Calculated properties

Calculations on N on O's site next to Zn on Ga's site in beta-Ga2O3 (C2/m) with HSE06 hybrid DFT (remark: the host may rearrange around N_O–Zn_Ga(+4)) yield a binding energy (positive if they attract) (N_O(+4) + Zn_Ga(0) → N_O–Zn_Ga(+4)) of 1.45 eV.
With HSE06 hybrid DFT, we obtain for a Mg dopant on a Zr site next to a Mg dopant on a Zr site in monoclinic ZrO$_{2}$ (No. 14) a binding energy (positive if they attract) (Fermi level at mid-gap) of -0.60 eV and a binding energy (positive if they attract) (Fermi level at the conduction band's bottom) of -0.60 eV.
With HSE06 hybrid DFT, we obtain for a Sr dopant on a Hf site next to a vacancy on the O sublattice in monoclinic HfO$_{2}$ (remark: the host may rearrange around Sr_Hf–v_O(+2); a lower state of Sr_Hf–v_O(+2) may be missing; the host may rearrange around Sr_Hf(0)) a binding energy (positive if they attract) (Sr_Hf(0) + v_O(+2) → Sr_Hf–v_O(+2)) of 1.09 eV.
Calculations on Sn on In's site next to interstitial H in InGaZnO4 (P2/m) (an ordered alloy) with HSE06 hybrid DFT yield a binding energy (positive if they attract) (Sn_In(+1) + H_i(+1) → Sn_In–H_i(+2)) of -0.41 eV.
Calculations on a Ta dopant on a Mo site next to H in an interstitial position in molybdenite (MoS$_{2}$) (No. 194) with HSE06 hybrid DFT yield a binding energy (positive if they attract) (Ta_Mo(-1) + H_i(+1) → Ta_Mo–H_i(0)) of 0.52 eV.
With HSE06 hybrid DFT, we obtain for H in an interstitial position next to O in an interstitial position in beta-Si$_{3}$N$_{4}$ a binding energy (positive if they attract) (Fermi level at the valence band's top) of 0.35 eV and a binding energy (positive if they attract) (between neutral defects) of 3.14 eV.
With HSE06 hybrid DFT, we obtain for a Ti dopant on a Hf site next to an Y dopant on a Hf site in ordered Hf$_{0.5}$Zr$_{0.5}$O$_{2}$ (No. 7) (ordered alloy structure) a binding energy (positive if they attract) (Ti_Hf(0) + Y_Hf(0) → Ti_Hf–Y_Hf(0)) of 0.27 eV, a binding energy (positive if they attract) (Ti_Hf(0) + Y_Hf(-1) → Ti_Hf–Y_Hf(-1)) of 0.14 eV, a binding energy (positive if they attract) (Ti_Hf(-1) + Y_Hf(-1) → Ti_Hf–Y_Hf(-2)) of -0.11 eV and a binding energy (positive if they attract) (Ti_Hf(-2) + Y_Hf(-1) → Ti_Hf–Y_Hf(-3)) of -0.29 eV.
With HSE06 hybrid DFT, we obtain for a Zr dopant on a La site next to H in an interstitial position in hexagonal La$_{2}$O$_{3}$ a binding energy (positive if they attract) (Zr_La(+1) + H_i(+1) → Zr_La–H_i(+2)) of 0.43 eV, a binding energy (positive if they attract) (Zr_La(+1) + H_i(-1) → Zr_La–H_i(0)) of 0.40 eV and a binding energy (positive if they attract) (Zr_La(-1) + H_i(-1) → Zr_La–H_i(-2)) of 0.20 eV.
With r2SCAN meta-GGA, we obtain for Si on the C site next to Si on the C site in 4H-SiC (No. 186) a binding energy (positive if they attract) (Si_C(+1) + Si_C(+1) → Si_C–Si_C(+2)) of 1.12 eV, a binding energy (positive if they attract) (Si_C(0) + Si_C(+1) → Si_C–Si_C(+1)) of 0.82 eV and a binding energy (positive if they attract) (Si_C(0) + Si_C(0) → Si_C–Si_C(0)) of 0.09 eV.
With HSE06 hybrid DFT, we obtain for a Ga dopant on a Si site next to a P dopant on a Ge site in zinc blende Si$_{0.5}$Ge$_{0.5}$ (ordered alloy structure) a binding energy (positive if they attract) (Ga_Si(-1) + P_Ge(+1) → Ga_Si–P_Ge(0)) of 0.68 eV.
With HSE06 hybrid DFT, we obtain for a B dopant on a Ga site next to a Zn dopant on a Ga site in hexagonal GaN a binding energy (positive if they attract) (B_Ga(0) + Zn_Ga(0) → B_Ga–Zn_Ga(0)) of 0.32 eV and a binding energy (positive if they attract) (B_Ga(0) + Zn_Ga(-1) → B_Ga–Zn_Ga(-1)) of 0.11 eV.
Calculations on substitutional N next to substitutional N in cubic diamond (C) with r2SCAN meta-GGA yield a binding energy (positive if they attract) (N_C(0) + N_C(+1) → N_C–N_C(+1)) of 1.73 eV and a binding energy (positive if they attract) (N_C(0) + N_C(0) → N_C–N_C(0)) of 3.67 eV.
Calculations on As on the Ga site next to H in an interstitial position in zinc blende GaAs (No. 216) with HSE06 hybrid DFT yield a binding energy (positive if they attract) (Fermi level at the valence band's top) of 0.09 eV, a binding energy (positive if they attract) (Fermi level at mid-gap) of 1.25 eV, a binding energy (positive if they attract) (Fermi level at the conduction band's bottom) of 1.03 eV and a binding energy (positive if they attract) (between neutral defects) of 1.66 eV.
Calculations on a Zn dopant on an Al site next to Cu in an interstitial position in sapphire (Al$_{2}$O$_{3}$) with r2SCAN meta-GGA (remark: the host may rearrange around Zn_Al–Cu_i(-2); Zn_Al–Cu_i can rearrange into a lower defect; the host may rearrange around Cu_i(-1)) yield a binding energy (positive if they attract) (Zn_Al(-1) + Cu_i(-1) → Zn_Al–Cu_i(-2)) of 0.10 eV.
Calculations on an Al dopant on a Si site next to Si on the Hf site in HfSiO$_{4}$ (No. 141) with r2SCAN meta-GGA (remark: Al_Si–Si_Hf can rearrange into a lower defect) yield a binding energy (positive if they attract) (Al_Si(0) + Si_Hf(0) → Al_Si–Si_Hf(0)) of 0.83 eV, a binding energy (positive if they attract) (Al_Si(-1) + Si_Hf(0) → Al_Si–Si_Hf(-1)) of 0.65 eV, a binding energy (positive if they attract) (Al_Si(-1) + Si_Hf(-1) → Al_Si–Si_Hf(-2)) of 0.27 eV and a binding energy (positive if they attract) (Al_Si(-1) + Si_Hf(-2) → Al_Si–Si_Hf(-3)) of -0.23 eV.
With HSE06 hybrid DFT, we obtain for O on the N site next to a vacancy on the N sublattice in Si$_{2}$N$_{2}$O (No. 36) (remark: v_N(+3) can rearrange into a lower defect; v_N can rearrange into a lower defect) a binding energy (positive if they attract) (Fermi level at the valence band's top) of -1.30 eV.
With r2SCAN meta-GGA, we obtain for substitutional Sn next to C in an interstitial position in diamond cubic Si a binding energy (positive if they attract) (Sn_Si(0) + C_i(+1) → Sn_Si–C_i(+1)) of 0.42 eV, a binding energy (positive if they attract) (Sn_Si(0) + C_i(0) → Sn_Si–C_i(0)) of 0.41 eV and a binding energy (positive if they attract) (Sn_Si(0) + C_i(-1) → Sn_Si–C_i(-1)) of 0.36 eV.